Computed values

crystal  symmetry  functional  result
Ag₂CaS₄Si  I222, no. 23  DFT-PBEsol  cell volume V (16 atoms) 326.0 Å³; volume per atom 20.37 Å³
Cu₂P₂Zr  P3̄m1, no. 164  OFR2  conventional cell volume (5 atoms) 76.09 Å³
HfNi₂Si  Pmma, no. 51  MACE-MPA-0 (machine-learned potential)  volume of the conventional unit cell (Z = 2) 108.6 Å³; volume per atom 13.58 Å³
IrSe₂  P4₂/mnm, no. 136  DFT (LDA)  unit cell volume 121.2 Å³; number of formula units Z 2
Ba2CuSi  R3m  r2SCAN+rVV10  unit cell volume (hexagonal axes, Z = 3) 433.0 Å³
BeHg₂PbTe₄  R3m, no. 160  PET-OMAD-S+D3(BJ) (machine-learned potential)  conventional cell volume (hexagonal axes) 769.3 Å³; number of formula units Z 3
Ba₂HfSSe₃  Immm, no. 71  r2SCAN+rVV10  conventional cell volume 414.8 Å³; number of atoms in the cell 14; volume per atom 29.63 Å³
Si₆Sn  Cmmm, no. 65  DFT (r2SCAN)  volume of the conventional unit cell (154 atoms) 3266 Å³
Fr2S3  Cmc21  r2SCAN+rVV10  unit cell volume (20 atoms) 701.8 Å³; volume per atom 35.09 Å³
Al₂CS  I4̄2d, no. 122  PET-OMAD-S (machine-learned potential)  unit cell volume 243.0 Å³; number of formula units Z 4
CoFe₃  P4₂/mmc, no. 131  DFT (r2SCAN)  unit cell volume (Z = 4) 183.8 Å³; volume per atom 11.49 Å³
Co₆PtRh  P6̄m2, no. 187  DFT-PBEsol  volume of the conventional unit cell 92.13 Å³; number of atoms in the cell 8
RuPt4Ga2  Ibam  DFT (r2SCAN)  volume of the conventional unit cell 420.8 Å³; number of formula units Z 4; volume per atom 15.03 Å³
CoFe₅Pt₄  P4/mmm, no. 123  PET-OMat-S (machine-learned potential)  unit cell volume (Z = 1) 134.9 Å³
GeO₆Te₂  P2₁/c, no. 14  hybrid DFT (HSE06)  conventional cell volume 278.5 Å³; number of formula units Z 2
Cr2PdNi3P3  Amm2  HSEsol  cell volume 211.2 Å³; number of formula units Z 2
HfNbO₄  P4̄m2, no. 115  DFT-PBEsol  unit cell volume (Z = 1) 63.45 Å³; volume per atom 10.57 Å³
GdO₄Pd₂  I4₁/a, no. 88  DFT (r2SCAN)  cell volume V 338.0 Å³; number of formula units Z 4
IrPtS₂Te₂  Cm, no. 8  DFT (LDA)  unit-cell volume (Z = 2) 237.4 Å³
C₂NbY₂  C2/c, no. 15  DFT (r2SCAN)  unit cell volume (Z = 4) 349.4 Å³; volume per atom 17.47 Å³
Al₅Ni₂Zr  I4/mmm, no. 139  SG4  unit-cell volume (Z = 2) 230.3 Å³; volume per atom 14.40 Å³
Nb3Cr  Fm-3m  DFT (r2SCAN)  unit cell volume 259.9 Å³; number of formula units Z 4
Ni3Al  Cmmm  DFT-PBEsol  unit cell volume 87.64 Å³; number of atoms in the cell 8
TaMoCo5Pt  P4/mmm  DFT (r2SCAN)  unit-cell volume 97.93 Å³; number of formula units Z 1; volume per atom 12.24 Å³